DFT results

Q: What does r2SCAN+rVV10 give for C2H3CuN4S in P21/c?
A: The effective hole mass for density of states calculations is 24 m_0, the effective valence band density of states (300 K) is 2.9e+21 cm⁻³ and the splitting of the top two valence bands is 0.00 eV.